Task: estimate the DFT (r2SCAN) result for Ca3TeO6 in P21/c.
Answer: phonon contribution to the entropy (T = 50 K) 10 J/(mol K), phonon contribution to the entropy (T = 100 K) 44 J/(mol K), phonon contribution to the entropy (T = 200 K) 124 J/(mol K), phonon contribution to the entropy (T = 298 K) 194 J/(mol K), phonon contribution to the entropy (T = 600 K) 345 J/(mol K) and phonon contribution to the entropy (T = 1000 K) 466 J/(mol K)

Q: What does r2SCAN, quasi-harmonic to first order, at constant pressure, with the electrons' part, if any give for CaFeOSe in Pnma?
A: The r2SCAN isobaric heat capacity at room temperature is 88.8 J/(mol K).

Q: What does DFT (r2SCAN) give for amorphous Co66B22Ti12 (remark: a learned potential made the glass)?
A: The vibrational contribution to the entropy at room temperature is 2.91 k_B per atom and the ZPVE is 51.1 meV atom⁻¹.

Task: estimate the DFT (r2SCAN) result for Ti2VAlC in P4/mmm.
Answer: E_hull 60 meV atom⁻¹, crystal binding energy relative to isolated atoms 5.64 eV atom⁻¹, N(E_F) 0.26 per eV per atom, unenhanced Sommerfeld coefficient γ 3.05 mJ/(mol K²) and D_calc 4.43 g/cm^3

Q: What does DFT (r2SCAN) give for Hf3Se4 in P6_3/m?
A: The E_hull is 43 meV atom⁻¹, the crystal binding energy relative to isolated atoms is 5.55 eV atom⁻¹, the N(E_F) is 0.20 per eV per atom, the unenhanced Sommerfeld coefficient γ is 3.29 mJ/(mol K²), the D_calc is 8.30 g/cm^3 and the ΔH_f (incl. SOC) is -1.381 eV atom⁻¹.

Q: What does PBEsol+DMFT give for MgTaCo4Ga2 in P4/mmm?
A: The linear specific heat coefficient γ is 34.552 mJ/(mol K²).

Q: What does DFT (r2SCAN) give for Y3MgRh8 in R3m?
A: The E_hull is 0.0 meV atom⁻¹, the crystal binding energy relative to isolated atoms is 5.47 eV atom⁻¹, the N(E_F) is 0.56 per eV per atom, the unenhanced Sommerfeld coefficient γ is 15.7 mJ/(mol K²) and the D_calc is 8.97 g/cm^3.

Task: estimate the PBEsol+DMFT result for V2Al3Zn3 in C222.
Answer: linear specific heat coefficient γ 25.152 mJ/(mol K²)

Task: estimate the PBEsol+DMFT result for Co2Pt2Ni3 in C2/m (+2.4% uniaxial strain along [010]).
Answer: linear specific heat coefficient γ 111.09 mJ/(mol K²)

Q: What does DFT (r2SCAN) give for Y3ZrO in Pm-3m?
A: The E_hull is 127 meV atom⁻¹, the crystal binding energy relative to isolated atoms is 5.34 eV atom⁻¹, the N(E_F) is 0.73 per eV per atom, the unenhanced Sommerfeld coefficient γ is 8.55 mJ/(mol K²) and the D_calc is 5.32 g/cm^3.

Q: What does r2SCAN+DMFT at 600 K with a fixed double counting give for Ti4Mn in R-3c (double counting: fixed, bands: r2scan, kelvin: 600)?
A: The minimum of the magnetic-ion character at the VBM and at the CBM (DMFT, 0 if gapless or if the gap is set by a wide band) is 0.00 % and the electronic heat capacity coefficient by DMFT is 33.5 mJ/(mol K²).

Q: What does PBEsol+DMFT give for MoIr3 in P63/mmc?
A: The linear specific heat coefficient γ is 7.028 mJ/(mol K²).

Task: estimate the DFT (r2SCAN) result for Mn3Ni3Sn2 in R3m.
Answer: E_hull 45 meV atom⁻¹, crystal binding energy relative to isolated atoms 3.95 eV atom⁻¹, N(E_F) 0.46 per eV per atom, unenhanced Sommerfeld coefficient γ 8.64 mJ/(mol K²), D_calc 8.44 g/cm^3 and ΔH_f (incl. SOC) -0.176 eV atom⁻¹

Q: What does PBEsol+DMFT give for Ir4Ni in Immm?
A: The linear specific heat coefficient γ is 15.055 mJ/(mol K²).

Task: estimate the r2SCAN+rVV10 result for TmSc2In3Te6 in C2/m (remark: 4f levels left out).
Answer: E_hull 25 meV atom⁻¹, N(E_F) 0.09 per eV per atom, unenhanced Sommerfeld coefficient γ 2.5 mJ/(mol K²), D_calc 6.15 g/cm^3 and ΔH_f (incl. SOC) -1.013 eV atom⁻¹

Q: What does DFT (r2SCAN) give for Zr3Pt5 in P4/mmm?
A: The E_hull is 36 meV atom⁻¹, the crystal binding energy relative to isolated atoms is 6.82 eV atom⁻¹, the N(E_F) is 0.38 per eV per atom, the unenhanced Sommerfeld coefficient γ is 7.12 mJ/(mol K²), the D_calc is 14.58 g/cm^3 and the ΔH_f (incl. SOC) is -1.102 eV atom⁻¹.